Computed values

According to HSE, Ga2Se5(001) in C2/m (top layer a half-occupied layer of Se, then Se and GaSe, from the bulk band edges) has a CBM depth below vacuum of 4.09 eV.